Calculated properties

| Compound | Symmetry | Method | Remark | Result |
|---|---|---|---|---|
| rhombohedral GeBi₂Te₄ | #166 | DFT (LDA) | - | cell volume (hexagonal axes) 653.8 Å³; number of formula units Z 3 |
| monoclinic Zr₂TaSe₂S₃Te | #8 | r²SCAN+D3(BJ) | - | cell volume (18 atoms) 431.7 Å³ |
| orthorhombic Ag₂S | #19 | DFT-PBEsol | - | cell volume 208.6 Å³; number of atoms in the cell 12; volume per atom 17.39 Å³ |
| trigonal Cu₃Co₄Ge₂ | #164 | DFT (r2SCAN) | doubtful | volume of the conventional unit cell 103.2 Å³; number of formula units Z 1 |
| rhombohedral In₄NSb₃ | #160 | DFT (LDA) | - | conventional cell volume (hexagonal axes) 690.9 Å³; number of formula units Z 3 |
| chalcopyrite CuGaSe₂ | - | PET-MAD-S 1.6+D3(BJ) (machine-learned potential) | - | unit-cell volume (Z = 4) 343.8 Å³; volume per atom 21.49 Å³ |
| tetragonal MnFe₂PtNi₈ | #99 | PET-OMat-S (machine-learned potential) | - | unit cell volume 138.4 Å³; number of formula units Z 1; volume per atom 11.54 Å³ |
| orthorhombic SnGe₃Si₆ | #44 | hybrid DFT (HSE06) | - | unit cell volume 440.7 Å³; number of formula units Z 2 |
| orthorhombic Co₄AlB₄ | #71 | DFT (r2SCAN) | - | cell volume V (18 atoms) 150.7 Å³ |
| triclinic C₁₃H₁₂Cl₂N₂OZn | #2 | r²SCAN+D3(BJ) | doubtful: the cell isn't fully relaxed | unit-cell volume (Z = 2) 687.4 Å³ |
| tetragonal Ag₂MgGeS₄ | #82 | DFT (r2SCAN) | - | unit cell volume (16 atoms) 357.9 Å³ |
| orthorhombic ordered Ga₁.₅Al₀.₅PBi | #38 | PET-OMat-S (machine-learned potential) | - | conventional cell volume (16 atoms) 427.4 Å³ |
| orthorhombic CaVS₃ | #62 | DFT-PBEsol | - | conventional cell volume 363.5 Å³; number of atoms in the cell 20; volume per atom 18.18 Å³ |
| monoclinic SrC₂ | - | DFT (r2SCAN) | - | volume of the conventional unit cell 231.1 Å³; number of atoms in the cell 12 |
| orthorhombic CuNb | #63 | AM05 | - | unit cell volume (Z = 4) 115.6 Å³ |
| rhombohedral WHfCSi | #160 | DFT (r2SCAN) | - | cell volume (hexagonal axes, 12 atoms) 170.8 Å³; volume per atom 14.23 Å³ |
| BiSbTe3 | P2/m | r²SCAN+rVV10 | - | unit cell volume 340.0 Å³; number of formula units Z 2 |
| alpha-Fe₂SiO₄ | - | PBE+D3 | D3 may have made this false | unit cell volume (Z = 4) 304.6 Å³ |
| trigonal Rb₂Sn₂PBi | #156 | DFT (r2SCAN) | - | unit cell volume 218.0 Å³; number of atoms in the cell 6 |
| orthorhombic CuAg | #59 | EAM (force field) | - | unit-cell volume 59.72 Å³; number of atoms in the cell 4; volume per atom 14.93 Å³ |
| rhombohedral Pb₅Sn₄Te₁₀ | #166 | DFT (r2SCAN) | - | unit cell volume (hexagonal axes, 57 atoms) 1926 Å³ |
| tetragonal LuCu₂O₄ | #88 | DFT (r2SCAN) | - | conventional cell volume 295.7 Å³; number of formula units Z 4; volume per atom 10.56 Å³ |
| tetragonal Y₄MgZn | #123 | DFT (r2SCAN) | - | unit cell volume 168.6 Å³; number of formula units Z 1 |
| KAlGe2O6 | C2/c | DFT (r2SCAN) | - | cell volume (40 atoms) 585.6 Å³ |
| monoclinic Zr₂Mo₅CrN₈ | #10 | DFT (r2SCAN) | - | unit cell volume 165.0 Å³; number of formula units Z 1 |
| AlB2-type CrB2 | P6/mmm | hybrid DFT (HSE06) | - | volume of the conventional unit cell 23.85 Å³; number of atoms in the cell 3; volume per atom 7.949 Å³ |
| PdF2 | Fm-3m | PET-MAD-S 1.6 (machine-learned potential) | - | cell volume V 145.7 Å³; number of formula units Z 4 |
| hexagonal K₃PtIn | #187 | DFT (r2SCAN) | - | conventional cell volume 235.9 Å³; number of formula units Z 1 |
| tetragonal Na₂MoF₅ | #123 | PET-OMat-S (machine-learned potential) | not the ground state | unit cell volume 144.9 Å³; number of atoms in the cell 8 |
| orthorhombic Ba₂Au₃Ge₅ | #72 | DFT (r2SCAN) | - | cell volume 911.2 Å³; number of atoms in the cell 40 |
| monoclinic RhIrSb₆ | #12 | DFT (r2SCAN) | - | volume of the conventional unit cell 809.6 Å³; number of atoms in the cell 32 |
| rhombohedral Na₃CuC₄ | #166 | DFT (r2SCAN) | - | volume of the unit cell (hexagonal axes) 431.5 Å³; number of formula units Z 3 |